First-principles data

## C12H8CuN4O2 (P21)
r2SCAN+rVV10 results
number of electrons in occupied 3d states per Cu atom: 9.3
band center ε_3d − E_VBM of occupied Cu states: -2.14 eV
number of electrons in occupied 2p states per C atom: 2.7
band center ε_2p − E_VBM of occupied C states: -5.47 eV
number of electrons in occupied 2p states per O atom: 4.7
band center ε_2p − E_VBM of occupied O states: -4.36 eV

## YbIn2Se4 (Cccm)
r2SCAN with spin–orbit coupling results
remark: The undoped crystal's own electrons and holes change the coefficient by 10 μV/K or more up to 10²¹ per cm³ at 300 K, up to 10²¹ at 600 K and up to 10²¹ at 900 K, and the second set's often at heavier doping and lower temperature too. Those values, of which some even have their sign reversed, hang on the overlap, and on giving electrons and holes the same relaxation time. r2SCAN can close a real gap. HSE06 gives these bands a gap of 0.88 eV; The holes are so heavy that they may hop rather than move in bands, which the calculation assumes
undoped conductivity σ divided by scattering time τ at room temperature: 18 ×10¹⁸ per Ω m s
undoped conductivity σ divided by scattering time τ at 600 K: 34 ×10¹⁸ per Ω m s
undoped conductivity σ divided by scattering time τ at 900 K: 43 ×10¹⁸ per Ω m s

## C5H5BrClN (Pca21)
r2SCAN results
remark: doubtful
hole conductivity effective mass (directional harmonic mean): 4.453 m₀

## ZrHTeBr (R3m)
r2SCAN+rVV10 shifted to the HSE06 gap results
refractive index n (λ → ∞): 2.95
high-frequency dielectric constant: 8.69
n(589 nm): 3.46
Δn (long-wavelength limit): 0.321
Δn(589 nm): 0.657
direct absorption edge (α = 1 μm⁻¹): 2.44 eV

## CoAl(110) on TiN(001) (rock salt structure)
r2SCAN+rVV10 results
interfacial cleavage energy: 2.06 J/m2
work of adhesion W_ad (at most 2γ_metal): 2.06 J/m2
Young contact angle θ_Y: 103 deg
interface spacing: 2.20 Å

## VWPd6 (P-6m2)
r2SCAN results
CIE L*: 83
a*: 0.00
CIELAB b* (+ yellow, − blue): -2
CIELAB chroma C*: 2

## Mg3Pd12Ag (P4/mmm)
r2SCAN results
Pd 4d partial density of states at the Fermi level per eV per Pd atom: 1.07
Ag 4d partial density of states at the Fermi level per eV per Ag atom: 0.073

## MnCo2Zn3 (Cmmm)
PBEsol+DMFT results
largest local d moment surviving at long times in the paramagnet: 3.121 μ_B
largest unscreened (instantaneous) d-shell local moment: 3.325 μ_B

## Bi3O5 (C2/m)
r2SCAN results
V/N: 16.2 Å3/atom

## Hf2ZrIr (P4/mmm)
r2SCAN results
number of electrons in occupied 5d states per Hf atom: 2.9
occupied Hf 5d band center relative to the Fermi level: -2.31 eV
number of electrons in occupied 4d states per Zr atom: 3.2
occupied Zr 4d band center relative to the Fermi level: -1.26 eV
number of electrons in occupied 5d states per Ir atom: 8.0
occupied Ir 5d band center relative to the Fermi level: -3.46 eV

## CaSi on ZnS(001)
r2SCAN with HSE06 band edges results
remark: this method failed a lab check: a barrier's change between two contacts on one III–V crystal; this method failed a lab check: a barrier's change between two nitrides or other such compounds on Si or Ge
Schottky barrier to the conduction band: 0.756 eV
Schottky barrier to the valence band: 2.60 eV

## Pd13B2 (P-1), (-212) surface, ending in Pd13B2 over Pd13B2
r2SCAN results
outward displacement of the outermost B atoms relative to the slab centre: 0.00 Å

## Cs4Sb2I3Cl9 (P4mm), (101) surface, another cut
r2SCAN results
specific surface energy: 0.14 J/m2

## SrPbHg6Ti8O24 (R-3)
r2SCAN results
calculated band-gap energy: 2.37 eV

## Ca2Rh4IrB4 (Fmmm)
r2SCAN results
electronic density of states at the Fermi level N(E_F): 0.36 per eV per atom

## YScPa2O8 (P-42m)
r2SCAN results
B_0: 186 GPa